Calculated properties

According to DFT-r2SCAN, NbAgZn6 (P4/mmm) (remark: metallic, and in good metals electrons carry most of the heat) has a bulk over shear modulus of 2.61, a longitudinal sound speed of 4.60 km/s, a transverse sound speed of 2.32 km/s, a mean sound speed of 2.60 km/s, a Debye temperature of 314 K and a minimum lattice thermal conductivity of 0.85 W/(m K).

According to HSE06 + spin-orbit coupling, In0.1875Al0.8125As0.4375P0.5625/In0.1875Al0.3125Ga0.5P on AlAs0.375P0.625(001) has an electron barrier from the first layer into the second of 0.189 eV, a hole barrier from the first layer into the second of 0.047 eV, a calculated first layer's gap of 1.945 eV and a calculated second layer's gap of 2.181 eV.

According to DFT-r2SCAN, Ba3Pt2Ag2Zn4 (P-3m1) has a field gradient Vzz (Ag) of 5.27 ×10²¹ V/m² and a field gradient's asymmetry (Ag) of 0.00.

According to DD-RSH-CAM, a Bi antisite on the Ba site (BiBa) in BaBi2B4O10 (P2_1/c) (remark: further charges may be stable) has a transition level above valence band (+1/0) of 3.91 eV and a transition level below conduction band (+1/0) of 1.98 eV.

According to DFT-r2SCAN, Heusler Ru2TaAl (Fm-3m) has a mean Bader charge (Ru) of -1.64 e, a mean Bader charge (Ta) of 1.41 e and a mean Bader charge (Al) of 1.88 e.

At the DFT-r2SCAN level, LaYCu2 (Amm2) shows an elastic constant (C44) of 5.2 GPa, an elastic constant (C55) of 26.7 GPa and an elastic constant (C66) of 25.1 GPa.

At the DFT-r2SCAN level, Ca2CuSi2 (C2/m) shows a bulk modulus of 62 GPa.

According to r²SCAN+rVV10, C3H6N8O (P2_1/c) has an electron effective mass of 43.00 m_e.